Calculated properties

orthorhombic Ca3SiSe [Imma, no. 74] by PET-OMAD-S+D3(BJ) (machine-learned potential) -> cell volume V 573.7 Å³, number of atoms in the cell 20
tetragonal TiTaSb [I4/mmm, no. 139] by PBE -> volume of the unit cell (12 atoms) 236.3 Å³, volume per atom 19.69 Å³